r2SCAN+rVV10 predicts that claudetite (As2O3) has an elastic constant (C44) of 14.6 GPa, an elastic constant (C55) of 13.9 GPa, an elastic constant (C66) of 14.5 GPa, an elastic constant (C15) of -3.0 GPa, an elastic constant (C25) of 5.9 GPa and an elastic constant (C35) of -2.2 GPa. r2SCAN meta-GGA predicts that orthorhombic BaCr2S3 (Cmcm) has an elastic constant (C11) of 60.6 GPa, an elastic constant (C12) of 28.3 GPa, an elastic constant (C13) of 29.3 GPa, an elastic constant (C22) of 40.9 GPa, an elastic constant (C23) of 22.0 GPa and an elastic constant (C33) of 89.5 GPa.